r2SCAN+U+rVV10 run on AgMn3I8 (C2/m) finished: ρλ along the worst axis = 187 ×10⁻¹⁶ Ω m², current spin polarisation P = 95 %
DFT-r2SCAN run on orthorhombic Ca2Pt6AsP (Pmmn) finished: ρλ along the worst axis = 24.8 ×10⁻¹⁶ Ω m²
DFT-r2SCAN run on monoclinic V-Al compound V3Al (P2_1/m) finished: ρλ along the worst axis = 31.7 ×10⁻¹⁶ Ω m²
DFT-r2SCAN run on tetragonal V-Mo-Ru compound V4MoRu (P4/mmm) finished: ρλ along the worst axis = 15.3 ×10⁻¹⁶ Ω m²